Computed values

Q: What does r2SCAN+rVV10 give for tetragonal YGd2O3ClF2 in P4/nmm?
A: The shear modulus is 54 GPa and the tensile modulus is 138 GPa.

Task: estimate the DFT (r2SCAN) result for neutral interstitial H in tetragonal Mn2Au9Ag intermetallic in P4/mmm (calculated in a cell of 24 atoms) (remark: not the ground state).
Answer: largest displacement of a host atom 0.090 Å